## Ir2InPb (P4/mmm), on the lattice of Ir2InGa
MS-PBEl results
density of states within about 0.2 eV of the Fermi level: 0.296 states/eV per atom

## Y2Mo2C3 (C2/m)
r2SCAN results
remark: metallic, and in good metals electrons carry most of the heat
bulk over shear modulus: 1.55
longitudinal sound speed: 6.87 km/s
transverse sound speed: 4.05 km/s
mean sound speed: 4.48 km/s
Debye temperature: 543 K
minimum lattice thermal conductivity: 1.4 W/(m K)